[r2SCAN] CrCoNi2 in I-4m2: total magnetic moment = 0.6 μB per formula unit